Simulation summary

Li2ScPuS4 (P2/m); DFT (r2SCAN); ΔE_hull 30 meV/atom; crystal binding energy relative to isolated atoms 4.72 eV per atom; D_calc 4.54 g/cm3; formation energy per atom including spin-orbit coupling -1.935 eV per atom
K2TaNbO6 (P4mm, no. 99); DFT (r2SCAN); ΔE_hull 2 meV/atom; crystal binding energy relative to isolated atoms 6.16 eV per atom; D_calc 5.80 g/cm3; formation energy per atom including spin-orbit coupling -2.849 eV per atom